Computed values

Q: What does DFT-PBEsol give for HgIn2Te4 in Aem2, no. 39?
A: The volume of the unit cell is 964.4 Å³ and the number of formula units Z is 4.

Q: What does DFT (LDA) give for ferroelectric LiTaO3 in R3c?
A: The volume of the unit cell (hexagonal axes) is 305.5 Å³ and the number of atoms in the cell is 30.

Q: What does HISS give for Heusler TiFe2Sn in Fm-3m, no. 225?
A: The volume of the unit cell is 209.3 Å³ and the number of formula units Z is 4.

Q: What does BLYP give for Li2PtAl in F-43m?
A: The volume of the unit cell (Z = 4) is 230.0 Å³ and the volume per atom is 14.37 Å³.

Q: What does PBE+D3(BJ) give for ZnSnO2 in Imma, no. 74?
A: The volume of the unit cell is 268.9 Å³ and the number of atoms in the cell is 16.

Task: estimate the hybrid DFT (HSE06) result for Hf3GeO8 in I-42m, no. 121.
Answer: volume of the unit cell 259.0 Å³, number of formula units Z 2 and volume per atom 10.79 Å³

Q: What does DFT-PBEsol give for NaMgBO3 in C2/c?
A: The volume of the unit cell (Z = 4) is 239.6 Å³.

Task: estimate the DFT-PBEsol result for TaNbC2 in P4/mmm, no. 123.
Answer: volume of the unit cell 43.93 Å³ and number of formula units Z 1